Q: What does r²SCAN+rVV10 give for Mg4CdSe5 (P3m1) (300 K)?
A: The median phonon group velocity (heat-carrying modes, κ_max direction) is 1.5 km/s and the median relaxation time of heat-carrying phonons along the highest-κ direction is 23 ps.

Q: What does DFT (r2SCAN) give for Mg2NbIn4 (I4/mmm)?
A: The absolute value of eQV_zz/h at the niobium nucleus is 13.5 MHz, the highest-frequency Nb NQR line is 2.25 MHz, the principal EFG component V_zz at the In site is -14.6 ×10²¹ V/m², the In-site field-gradient asymmetry parameter is 0.62, the absolute value of eQV_zz/h at the indium nucleus is 273 MHz and the highest-frequency In NQR line is 44.1 MHz.

Q: What does r²SCAN+rVV10 give for BaTbAgS3 (C2/m)?
A: The formation enthalpy is -1.91 eV/atom.

Q: What does DFT (r2SCAN) give for Ta2Ru5AlB2 (P4/mbm)?
A: The ε′(633 nm) is 18 and the imaginary permittivity ε″ at 633 nm is 21.

Q: What does PET-OMAD-S (machine-learned potential) give for WMo3C4 (P-6m2)?
A: The lowest ω_opt(Γ) (< 0 if imaginary) is 186.3 cm-1.

Task: estimate the hybrid DFT (HSE06) result for InB2N3 (P6_3/m).
Answer: electron band mass 0.31 m₀

Task: estimate the r²SCAN+rVV10 with HSE06 band edges result for KCuO2 (110) with a Co2Al9 (101) overlayer (remark: this method failed a lab check: a barrier's change between two metals on one substrate).
Answer: n-SBH 0.488 eV and p-SBH 2.45 eV

Q: What does hybrid DFT (HSE06) give for Fe at the Si position (Fe_Si) in amorphous Zr–Si–O (16.7 at.% Zr, 16.7 at.% Si and 66.7 at.% O) (mean value for the sites sampled) (remark: this method missed its lab check; a learned potential made the glass; only 3 of 6 sites gave a value)?
A: The vertical trap level above the valence band edge for q = +1 → 0 is 2.70 eV and the E_C − E_t, vertical transition +1 → 0 is 2.85 eV.

Q: What does r²SCAN with spin–orbit coupling give for Nb2Co3Rh3 (Pmmm)?
A: The Nb orbital moment for magnetization along the b axis is -0.007 μ_B.

Task: estimate the DFT (r2SCAN) result for VSnO4 (Pmc21).
Answer: max. atomic spin moment m_s 0.888 μ_B

Task: estimate the DFT (r2SCAN) result for Mg2Co3Sn (P6_3/mmc).
Answer: DOS at the Fermi level (SOC included) 0.47 per eV per atom

Q: What does r²SCAN+U+rVV10 shifted to the HSE06 gap give for BiCrI6 (C2)?
A: The calculated energy difference ΔE (absorption onset minus band gap) is 0.28 eV, the direct absorption onset at α = 10 μm⁻¹ is 2.32 eV, the direct optical absorption coefficient α at λ = 589 nm is 3.4 per μm and the ideal solar cell efficiency for a 0.5 μm thick absorber with direct absorption only is 19.1 %.

Task: estimate the DFT (r2SCAN) result for Li2CuP2O7 (C2/c).
Answer: P a-axis RMS displacement at 298 K 0.075 Å, u_rms(P) along b at 298 K 0.084 Å, rms displacement of P along c at 298 K 0.090 Å, O a-axis RMS displacement at 298 K 0.090 Å, u_rms(O) along b at 298 K 0.118 Å and rms displacement of O along c at 298 K 0.122 Å

Task: estimate the DFT (r2SCAN) result for TaCrP (Pnma).
Answer: nearest-neighbour Cr–P distance 2.32 Å and nearest-neighbour Ta–P distance 2.58 Å

Task: estimate the DFT (r2SCAN) result for NbNi6Zn5 (P2/m).
Answer: second-order elastic constant C11 291 GPa, second-order elastic constant C12 148 GPa, second-order elastic constant C13 80.2 GPa, second-order elastic constant C22 241 GPa, second-order elastic constant C23 136 GPa and second-order elastic constant C33 309 GPa

Task: estimate the r²SCAN+U shifted to the HSE06 gap result for Sr7CaMn5Ti3O24 (Cm).
Answer: calculated energy difference ΔE (absorption onset minus band gap) 0.46 eV, direct absorption onset at α = 10 μm⁻¹ 2.70 eV, direct optical absorption coefficient α at λ = 589 nm 0.30 per μm and ideal solar cell efficiency for a 0.5 μm thick absorber with direct absorption only 14.8 %